monoclinic Zn₂Ag₃F₈ [C2/m, monoclinic] by r²SCAN with spin–orbit coupling -> spin magnetization 0.06 T
BaAg(SeO3)2 [C2/c] by r²SCAN -> hydrostatic pressure coefficient of the energy gap -15.5 meV/GPa, calculated dE_g/d ln V 0.43 eV, calculated volume deformation potential of the minimum direct band gap 0.27 eV, log-log slope of magnetic moment versus volume 0.34, inverse volume compressibility 27.9 GPa
cubic TaMnAg₆Se₈ [F4̄3m, cubic] by r²SCAN -> shear modulus G 9 GPa, tensile modulus 23 GPa
Sc4P3S [Cmmm] by r²SCAN -> density of states at the Fermi level 0.22 per eV per atom
tetragonal PtIr₃Sr₂Si₄ [P4̄m2, tetragonal] by r²SCAN -> R(450 nm) 47 %, R(550 nm) 49 %, R(633 nm) 64 %, R(650 nm) 66 %
Sc3CSb [Pm-3m] by r²SCAN -> shear modulus G 80.3 GPa, tensile modulus 193 GPa, Poisson's ratio (μ) 0.20, density 4.85 g/cc, inverse volume compressibility 107 GPa, elastic anisotropy index Aᵁ 0.06
Pd2Te3 [Pmmn] by r²SCAN+rVV10 -> E_above_hull 93 meV per atom, cohesive energy (E_coh) 3.55 eV per atom, density 6.92 g/cc, formation energy with SOC -0.258 eV per atom
tetragonal In₄As₂PSb [I4̄, tetragonal] by AM05 -> calculated E_g 0.0 eV
orthorhombic Cu₃Rh [Cmmm, orthorhombic] by r²SCAN -> total magnetic moment per atom 0.0 μB per atom
NASICON-type NaHf₂As₃O₁₂, vacant sodium site (Va_Na) by r²SCAN with HSE06 band edges (remark: further charges may be stable) -> FWHM at 300 K of the luminescence from electron capture by a centre of charge 0 0.81 eV
cubic ordered Mg₂Si₀.₂₅Ge₀.₇₅ [Pm3̄m, cubic] by r²SCAN -> hole effective mass m_h* harmonically averaged over directions 0.214 m₀, G_Hill 50.53 GPa, Young's modulus (Voigt–Reuss–Hill average) 117.2 GPa, enthalpy of mixing ΔH_mix from the Fm3̄m end members Mg₂Ge and Mg₂Si -0.045 meV per atom, VRH Poisson's ratio 0.160, v_L (polycrystal) 6.605 km s⁻¹
tetragonal Ga₂Zr₅Ge [I4/mcm, tetragonal] by r²SCAN -> magnon bandwidth W 657 meV
tetragonal AgCu₃Sr₂As₄ [P4̄m2, tetragonal] by r²SCAN -> unscreened free-electron (Drude) plasma energy 4.25 eV, smallest eigenvalue of the unscreened plasma frequency tensor 2.41 eV, position of the lowest plasmon resonance 14.31 eV, absorptance averaged over the solar spectrum in the opaque limit 50 %, VLT (10 nm film) 50 %, hyperbolic window width 0.33 eV
rhombohedral AuLiH₂ [R3̄m, rhombohedral], -1% uniaxial strain along [11-20] by vdW-DF2 (remark: without LO-TO splitting) -> top zone-centre optical mode 1908 1/cm
rhombohedral Y₃S₂ [R3̄m, rhombohedral] by r²SCAN -> log-log slope of magnetic moment versus volume -0.33, inverse volume compressibility 76.6 GPa
PbBi3 [R-3m], no spin by r²SCAN+rVV10 -> density 10.02 g/cc, cohesive energy (E_coh) 2.64 eV per atom, DOS at E_F 0.428 per eV per atom